Crystal	Symmetry	System	Theory	Result
P8 S1 Sn9	No. 139	(1 1 0) slab	GGA-PBEsol	surface energy per unit area 0.48 J m⁻²
CdHfS3	R-3	-	r2SCAN+rVV10	net spin moment 0.00 Bohr magnetons per atom
Cr2 Cs1 O1 S2	No. 123	-	r²SCAN	net spin moment 0.00 Bohr magnetons per atom
Cs1 O12 Se2 Ta3	No. 164	-	HSE	calculated band gap 4.21 eV